r2SCAN gives LaAgOSe in P4/nmm a principal component of the electric field gradient at the silver site of -1.75 ×10²¹ V/m², an asymmetry parameter of the electric field gradient at Ag of 0.00, a principal component of the electric field gradient at the lanthanum site of 10.8 ×10²¹ V/m², an asymmetry parameter of the electric field gradient at La of 0.00, an abs(CQ) for La of 53.7 MHz and a highest pure quadrupole resonance frequency of lanthanum of 11.5 MHz.
HSE06 gives rhombohedral CaPd3V4O12 in R-3 a max. abs. magnetic moment per V atom (within atomic spheres) of 0.83 Bohr magnetons.
r²SCAN+rVV10 predicts that Ca5Bi3 in P63/mcm has a total spin moment (SOC included) of 0.87 μB per formula unit.
r2SCAN predicts that monoclinic Sr6S5Te in C2/m has a lowest zone-center optical phonon frequency (negative if imaginary) of 80.50 cm⁻¹.
rVV10 gives a nanosheet of trigonal InSbSSe2 in P3m1 (3-layer-thick film) an energy of cleavage of 0.4 J/m2.
PBEsol predicts that tetragonal RbMgBi in P4/nmm has a stiffness matrix element C13 of 11.53 GPa, a stiffness matrix element C33 of 28.07 GPa, a stiffness matrix element C44 of 9.22 GPa, a Hill-averaged Poisson ratio of 0.237, an aggregate compressional wave velocity VP of 2.708 km s⁻¹ and a vt (polycrystal) of 1.589 km s⁻¹.
r²SCAN+rVV10 predicts that Ni3P(110) grown on cubic C(111) has a closest atomic contact across the interface of 1.90 Å.
HSE06 gives the monoclinic Nb2Ni7 (001) surface in C2/m (17.6 Å thick layer) a DOS near EF (about ±0.2 eV) of 0.499 states/eV per atom.
r2SCAN gives tetragonal Sr2Ag3GaAl4 in P-4m2 a R at λ = 450 nm of 50 %, a R at λ = 550 nm of 68 %, a R at λ = 633 nm of 69 % and a R at λ = 650 nm of 67 %.
vdW-DF-cx gives Ca2LaN2 in R-3m a net magnetic moment μ of 0.0 Bohr magnetons per atom.
r2SCAN gives orthorhombic Nb3W3Mo3MnFe2 in Imm2 (remark: doubtful) a ΔEf of 0.1 eV per atom.
r2SCAN gives Ba2Ta2TeO10 in Pbca an average on-site force constant of Ba of 80 N/m, an average on-site force constant of Ta of 597 N/m, an average on-site force constant of Te of 747 N/m and an average on-site force constant of O of 233 N/m.
r²SCAN with HSE06 band edges gives Cr substituting for Al in chalcopyrite silver aluminium sulfide in I-42d a zero-phonon line for hole capture in charge state -1 of 2.08 eV, a Franck–Condon relaxation energy on hole trapping by the -1 charge state of 0.33 eV, an average phonon energy for hole capture in charge state -1 of 38 meV, a lower limit on the Huang–Rhys factor for hole capture by a center of charge -1 of 8.6, a classical NMP hole-capture barrier (initial charge state -1) of 2.32 eV and an emission peak energy for radiative hole capture in charge state -1 of 1.75 eV.
r2SCAN predicts that hexagonal Y3PtGa5 in P-62m has a DOS at EF with SOC of 0.23 per eV per atom.
r²SCAN+rVV10 predicts that C14H6S4 in C2/c has a mh* along b of 0.82 m0 and a mh* (∥ c) of 36 m0.
HSE06 gives orthorhombic NiVTe2 in Cmce a calculated minimum vertical gap between the valence and conduction bands of 0.63 eV.